PET-MAD-S 1.6 (machine-learned potential) gives W3Ge2Si4 (space group Fmm2) a unit-cell volume (Z = 4) of 500.6 Å³.

r2SCAN gives Au2MgO4 (space group I41/amd) a unit-cell volume of 404.9 Å³ and a number of formula units Z of 4.

PBEsol predicts that Co2FeNiZr8 (space group P422) has a unit-cell volume of 212.7 Å³ and a number of atoms in the cell of 12.

rVV10 gives As2S3 (space group C2/m) a unit-cell volume (20 atoms) of 446.3 Å³.

r2SCAN-L predicts that Ca2SSe (space group R-3m) has a unit-cell volume (hexagonal axes) of 290.9 Å³, a number of formula units Z of 3 and a volume per atom of 24.24 Å³.

PBEsol gives GaLiO4Zn2 (space group I-42m) a unit-cell volume of 181.0 Å³ and a number of atoms in the cell of 16.

PBEsol predicts that HgMgSe2 (space group Pmn21) has a unit-cell volume of 201.7 Å³ and a number of formula units Z of 2.

r2SCAN gives AgMg2 (space group P-62m) a unit-cell volume of 175.8 Å³ and a number of formula units Z of 3.

r2SCAN gives MnFe3VO8 (space group Cm) a unit-cell volume (26 atoms) of 288.1 Å³.

r2SCAN+rVV10 gives BGaMn (space group C2/m) a unit-cell volume of 123.1 Å³ and a number of formula units Z of 4.

SCAN gives CPbY3 (space group Pm-3m) a unit-cell volume (Z = 1) of 117.7 Å³ and a volume per atom of 23.53 Å³.

PBEsol gives Ge3Sb4 (space group Fd-3m) a unit-cell volume of 1565 Å³, a number of atoms in the cell of 56 and a volume per atom of 27.94 Å³.

MACE-MPA-0 (machine-learned potential) gives CrIrTiZn (space group F-43m) a unit-cell volume (16 atoms) of 227.3 Å³.

PBEsol gives C2NbTi5 (space group Pm) a unit-cell volume of 114.5 Å³ and a number of atoms in the cell of 8.

HSE03 predicts that Gd2GeNi2Si5 (space group Amm2) has a unit-cell volume of 323.8 Å³, a number of formula units Z of 2 and a volume per atom of 16.19 Å³.

PBE gives rock-salt BrK (space group Fm-3m) a unit-cell volume (Z = 4) of 301.4 Å³.

HSEsol gives Ag2S3SeSnZn (space group P1) a unit-cell volume (8 atoms) of 184.9 Å³.

r2SCAN gives wurtzite CGe a unit-cell volume of 47.60 Å³ and a number of atoms in the cell of 4.

PBEsol gives ordered Sc0.5Ga0.5N (space group Pna21) a unit-cell volume (16 atoms) of 202.1 Å³ and a volume per atom of 12.63 Å³.

LDA predicts that Pb6S5Te (space group P2/m) has a unit-cell volume of 308.4 Å³ and a number of formula units Z of 1.

PET-OMAD-S (machine-learned potential) predicts that As2BaMg2 (space group Fddd) has a unit-cell volume (40 atoms) of 1082 Å³ and a volume per atom of 27.05 Å³.

HISS gives BPd3Sc (space group Pm-3m) a unit-cell volume of 73.61 Å³ and a number of atoms in the cell of 5.

r2SCAN gives Co2NiTe4 (space group C2/m) a unit-cell volume (Z = 2) of 281.8 Å³.

r2SCAN predicts that PdGa4O8 (space group C2/m) has a unit-cell volume of 290.4 Å³ and a number of atoms in the cell of 26.